DFT results

r2SCAN gives Ti4Co5Ga in P4/mmm, no. 123 a σ_abs/V for a small spherical nanoparticle in water at λ = 400–700 nm of 8.0 μm²/μm³ and a σ_abs/V for a small spherical nanoparticle in water at λ = 700–1350 nm of 5.1 μm²/μm³.
r2SCAN gives LaZnGa3 in I4mm, no. 107 a σ_abs/V for a small spherical nanoparticle in water at λ = 400–700 nm of 11 μm²/μm³ and a σ_abs/V for a small spherical nanoparticle in water at λ = 700–1350 nm of 4.1 μm²/μm³.
r2SCAN predicts that Ba2MgAu3Al4 in P-4m2, no. 115 has a σ_abs/V for a small spherical nanoparticle in water at λ = 400–700 nm of 23 μm²/μm³ and a σ_abs/V for a small spherical nanoparticle in water at λ = 700–1350 nm of 6.2 μm²/μm³.
r2SCAN predicts that La2Pt6P in C2/m has a σ_abs/V for a small spherical nanoparticle in water at λ = 400–700 nm of 15 μm²/μm³ and a σ_abs/V for a small spherical nanoparticle in water at λ = 700–1350 nm of 4.7 μm²/μm³.
r2SCAN predicts that ZrNiSi in Pnma, no. 62 has a σ_abs/V for a small spherical nanoparticle in water at λ = 400–700 nm of 13 μm²/μm³ and a σ_abs/V for a small spherical nanoparticle in water at λ = 700–1350 nm of 4.2 μm²/μm³.
r2SCAN gives MgAg2Ga3 in Cmmm, no. 65 a σ_abs/V for a small spherical nanoparticle in water at λ = 400–700 nm of 8.4 μm²/μm³ and a σ_abs/V for a small spherical nanoparticle in water at λ = 700–1350 nm of 1.5 μm²/μm³.
r2SCAN predicts that Ti3Fe2Ni in P4/mmm has a σ_abs/V for a small spherical nanoparticle in water at λ = 400–700 nm of 11 μm²/μm³ and a σ_abs/V for a small spherical nanoparticle in water at λ = 700–1350 nm of 5.3 μm²/μm³.
r2SCAN gives WNiPd in Cmcm a σ_abs/V for a small spherical nanoparticle in water at λ = 400–700 nm of 8.9 μm²/μm³ and a σ_abs/V for a small spherical nanoparticle in water at λ = 700–1350 nm of 4.0 μm²/μm³.
r2SCAN predicts that Sc4Ni2RuIn in R-3m has a σ_abs/V for a small spherical nanoparticle in water at λ = 400–700 nm of 15 μm²/μm³ and a σ_abs/V for a small spherical nanoparticle in water at λ = 700–1350 nm of 9.5 μm²/μm³.
r2SCAN predicts that CaHfNi2Al4 in Amm2, no. 38 has a σ_abs/V for a small spherical nanoparticle in water at λ = 400–700 nm of 16 μm²/μm³ and a σ_abs/V for a small spherical nanoparticle in water at λ = 700–1350 nm of 5.2 μm²/μm³.
r2SCAN predicts that Er2Ni2Sn in P4/mbm, no. 127 has a σ_abs/V for a small spherical nanoparticle in water at λ = 400–700 nm of 17 μm²/μm³ and a σ_abs/V for a small spherical nanoparticle in water at λ = 700–1350 nm of 5.2 μm²/μm³.
r2SCAN gives ScTiB4 in P6/mmm a σ_abs/V for a small spherical nanoparticle in water at λ = 400–700 nm of 13 μm²/μm³ and a σ_abs/V for a small spherical nanoparticle in water at λ = 700–1350 nm of 9.1 μm²/μm³.
r2SCAN gives Pt2GaBi in P21/m, no. 11 a σ_abs/V for a small spherical nanoparticle in water at λ = 400–700 nm of 16 μm²/μm³ and a σ_abs/V for a small spherical nanoparticle in water at λ = 700–1350 nm of 3.9 μm²/μm³.
r2SCAN gives HfZrPt in P4/mmm, no. 123 a σ_abs/V for a small spherical nanoparticle in water at λ = 400–700 nm of 13 μm²/μm³ and a σ_abs/V for a small spherical nanoparticle in water at λ = 700–1350 nm of 4.8 μm²/μm³.
r2SCAN gives Mn2GeC in P63/mmc, no. 194 a σ_abs/V for a small spherical nanoparticle in water at λ = 400–700 nm of 10 μm²/μm³ and a σ_abs/V for a small spherical nanoparticle in water at λ = 700–1350 nm of 3.0 μm²/μm³.
r2SCAN predicts that La3MgAg4 in P4/mmm, no. 123 has a σ_abs/V for a small spherical nanoparticle in water at λ = 400–700 nm of 26 μm²/μm³ and a σ_abs/V for a small spherical nanoparticle in water at λ = 700–1350 nm of 6.0 μm²/μm³.
r2SCAN+rVV10 predicts that Ba3Pt4Sb4 in Immm, no. 71 has a σ_abs/V for a small spherical nanoparticle in water at λ = 400–700 nm of 23 μm²/μm³ and a σ_abs/V for a small spherical nanoparticle in water at λ = 700–1350 nm of 7.1 μm²/μm³.
r2SCAN predicts that YPd5Ag2 in I4/mmm, no. 139 has a σ_abs/V for a small spherical nanoparticle in water at λ = 400–700 nm of 16 μm²/μm³ and a σ_abs/V for a small spherical nanoparticle in water at λ = 700–1350 nm of 4.9 μm²/μm³.
r2SCAN+rVV10 predicts that Sn2PO4 in C2 has a σ_abs/V for a small spherical nanoparticle in water at λ = 400–700 nm of 37 μm²/μm³ and a σ_abs/V for a small spherical nanoparticle in water at λ = 700–1350 nm of 0.43 μm²/μm³.
r2SCAN predicts that La2IrAu in P21/m, no. 11 has a σ_abs/V for a small spherical nanoparticle in water at λ = 400–700 nm of 13 μm²/μm³ and a σ_abs/V for a small spherical nanoparticle in water at λ = 700–1350 nm of 8.6 μm²/μm³.
r2SCAN gives YMg2Pd4Sn in R-3m, no. 166 a σ_abs/V for a small spherical nanoparticle in water at λ = 400–700 nm of 22 μm²/μm³ and a σ_abs/V for a small spherical nanoparticle in water at λ = 700–1350 nm of 5.5 μm²/μm³.
r2SCAN predicts that Ca3NiGa3 in C2/m, no. 12 has a σ_abs/V for a small spherical nanoparticle in water at λ = 400–700 nm of 28 μm²/μm³ and a σ_abs/V for a small spherical nanoparticle in water at λ = 700–1350 nm of 4.8 μm²/μm³.
r2SCAN predicts that Ni8SbAs2 in C2/m, no. 12 has a σ_abs/V for a small spherical nanoparticle in water at λ = 400–700 nm of 18 μm²/μm³ and a σ_abs/V for a small spherical nanoparticle in water at λ = 700–1350 nm of 4.8 μm²/μm³.
r2SCAN predicts that Ta5Al in Cmmm, no. 65 has a σ_abs/V for a small spherical nanoparticle in water at λ = 400–700 nm of 14 μm²/μm³ and a σ_abs/V for a small spherical nanoparticle in water at λ = 700–1350 nm of 4.7 μm²/μm³.